CrCs2Cl6 (space group P63mc, No. 186) by r2SCAN+U+rVV10 → electron band mass 10.00 m_0
K2IrCl5·H2O (space group Pnma, No. 62) by r2SCAN meta-GGA → electron band mass 0.90 m_0
HfZnLi2O4 (space group I-4m2, No. 119) by r2SCAN meta-GGA → electron band mass 0.63 m_0
HfCdSi2O7 (space group C2, No. 5) by DFT (PBEsol) → electron band mass 0.47 m_0